Computed values

| Formula | Space group | Functional | Result |
|---|---|---|---|
| RbCuCoF7 | P-1, no. 2 | r2SCAN+U | volume of the unit cell 270.6 Å³; number of formula units Z 2; volume per atom 13.53 Å³ |
| BaSnGeSbAs | Pm, no. 6 | HSE06 | volume of the conventional unit cell (Z = 4) 630.8 Å³; volume per atom 31.54 Å³ |